Simulation summary

[r2SCAN+D3(BJ)] AuSF [C2/m, monoclinic]: volume of the unit cell (12 atoms) = 217.3 Å³
[PET-MAD-S 1.6 (machine-learned potential)] Li8PbO6 [R-3]: volume of the unit cell (hexagonal axes, Z = 3) = 412.9 Å³
[DFT-PBEsol] Bi2Sb4As3Se3 [P-1, triclinic]: volume of the unit cell = 304.3 Å³, number of atoms in the cell = 12
[r2SCAN+rVV10] Rb4ScPu3Se8 [R-3m]: volume of the unit cell (hexagonal axes, Z = 3) = 1468 Å³
[r2SCAN+rVV10] Ag5Al3Se6I2 [I-43m, cubic]: volume of the unit cell = 1674 Å³, number of atoms in the cell = 64
[DFT-r2SCAN] CdHf(BO3)2 [R-3]: volume of the unit cell (hexagonal axes, 30 atoms) = 326.1 Å³, volume per atom = 10.87 Å³
[DFT-PBE] ZrSi4N5 [R-3m, rhombohedral]: volume of the unit cell (hexagonal axes) = 313.8 Å³, number of formula units Z = 3
[r2SCAN+rVV10] Sn2O4Se [P2]: volume of the unit cell = 964.5 Å³, number of atoms in the cell = 63